Q: What does r2SCAN with HSE06 band edges give for the point defect N_O in Bi2Mg4O9 (#165) (6f position, fractional coordinates 0.3, 0, 0.25, host decomposition products as atomic reservoirs)?
A: The formation energy at the VBM for charge state +3 is 1.41 eV, the formation energy at the VBM for charge state +2 is 2.79 eV, the formation energy at the VBM for charge state 0 is 6.16 eV and the formation energy at the VBM for charge state -1 is 8.39 eV.